DFT results

Task: estimate the PBEsol result for Na3 S4 Ta1 (I4̄2m).
Answer: unit-cell volume (16 atoms) 446.8 Å³

Task: estimate the r²SCAN+D3(BJ) result for Al1 In3 S1 Se3 (P1).
Answer: unit-cell volume 220.3 Å³ and number of formula units Z 1

Task: estimate the SevenNet-l3i5+D3(BJ) (machine-learned potential) result for Ga1 In1 S3 (R32).
Answer: unit-cell volume (hexagonal axes, 30 atoms) 608.2 Å³ and volume per atom 20.27 Å³

Q: What does HISS give for Sr2LuWO6 (C2/m)?
A: The unit-cell volume is 269.6 Å³ and the number of formula units Z is 2.

Task: estimate the r²SCAN+rVV10 result for Ca5 Sr1 Te6 (C2/m).
Answer: unit-cell volume (24 atoms) 787.0 Å³

Task: estimate the r2SCAN result for As1 La1 Te1 (Pnma).
Answer: unit-cell volume (Z = 4) 346.4 Å³

Task: estimate the r2SCAN result for Ca1 O3 Pd1 Sr1 (Imm2).
Answer: unit-cell volume 169.1 Å³ and number of formula units Z 2

Task: estimate the LDA result for GaN (Fmm2).
Answer: unit-cell volume 99.86 Å³, number of atoms in the cell 8 and volume per atom 12.48 Å³

Task: estimate the HSE06+D3 result for N (C2/c).
Answer: unit-cell volume (8 atoms) 169.0 Å³

Q: What does PET-OMat-S (machine-learned potential) give for ordered KI₀.₅Br₀.₂₅Cl₀.₂₅ (I4/mmm)?
A: The unit-cell volume is 580.5 Å³, the number of atoms in the cell is 16 and the volume per atom is 36.28 Å³.

Task: estimate the HSEsol result for In2 Si1 Zr3 (P4/mmm).
Answer: unit-cell volume 119.1 Å³ and number of formula units Z 1

Q: What does r²SCAN+rVV10 give for Au2 K1 Rb1 Te2 (P3̄m1)?
A: The unit-cell volume is 190.0 Å³ and the number of formula units Z is 1.

Task: estimate the PBEsol result for Al1 In1 O3 (R3c).
Answer: unit-cell volume (hexagonal axes) 307.6 Å³, number of formula units Z 6 and volume per atom 10.25 Å³

Q: What does HISS give for Co1 Pt1 (Pmma) (remark: not the ground state)?
A: The unit-cell volume (Z = 2) is 57.02 Å³.

Q: What does mBEEF give for Ge6 Pb1 Si4 Sn1 (C2)?
A: The unit-cell volume (24 atoms) is 565.2 Å³.

Task: estimate the TPSS result for Ga1 La1 Te2 (Pmn2₁).
Answer: unit-cell volume 236.6 Å³ and number of atoms in the cell 8

Q: What does r²SCAN+U give for Ba4 Ce1 O12 V3 (Im3̄m)?
A: The unit-cell volume (40 atoms) is 539.2 Å³ and the volume per atom is 13.48 Å³.

Q: What does r2SCAN give for Li2UGeSe4 (P2/m)?
A: The unit-cell volume is 183.6 Å³ and the number of atoms in the cell is 8.

Task: estimate the PBE result for Co3 Ga3 In4 (Im3̄m).
Answer: unit-cell volume (Z = 4) 728.4 Å³ and volume per atom 18.21 Å³

Task: estimate the revPBE0 result for Bi1 In2 Sb1 (I4̄2d).
Answer: unit-cell volume 595.6 Å³, number of formula units Z 4 and volume per atom 37.22 Å³

Task: estimate the SOGGA11 result for Pt6 Sn1 Sr2 (C2/m).
Answer: unit-cell volume (18 atoms) 363.6 Å³ and volume per atom 20.20 Å³

Q: What does r²SCAN0 give for monoclinic MoO2 (P21/c)?
A: The unit-cell volume is 130.9 Å³ and the number of formula units Z is 4.

Q: What does PBE+D3(BJ) give for Se1 Te1 Zr1 (P3m1)?
A: The unit-cell volume is 78.75 Å³, the number of atoms in the cell is 3 and the volume per atom is 26.25 Å³.

Q: What does r²SCAN+U give for LaMgNiFeO6 (Pc)?
A: The unit-cell volume is 213.0 Å³ and the number of formula units Z is 2.

Q: What does LDA give for Ba2 N1 P1 Sr1 (P4/mmm)?
A: The unit-cell volume is 138.5 Å³ and the number of formula units Z is 1.

Q: What does r2SCAN give for Ga1 Pd4 Sn1 Zn2 (P4/mmm)?
A: The unit-cell volume (Z = 1) is 120.5 Å³.

Q: What does r²SCAN+U give for CrVO4 (P21)?
A: The unit-cell volume (Z = 2) is 119.5 Å³.

Q: What does r2SCAN give for Nb1 P1 (P6₃/mmc)?
A: The unit-cell volume (4 atoms) is 64.72 Å³ and the volume per atom is 16.18 Å³.

Q: What does r2SCAN give for full-Heusler Ni₂HfSn?
A: The unit-cell volume (Z = 4) is 241.4 Å³.

Task: estimate the r2SCAN result for rhombohedral ZnIn₂S₄.
Answer: unit-cell volume (hexagonal axes, Z = 3) 487.2 Å³ and volume per atom 23.20 Å³

Q: What does GFN1-xTB (tight binding) give for Ru?
A: The unit-cell volume (2 atoms) is 28.14 Å³ and the volume per atom is 14.07 Å³.

Q: What does HSE06 give for Sc(CO3)F (Pmma)?
A: The unit-cell volume is 156.1 Å³ and the number of formula units Z is 2.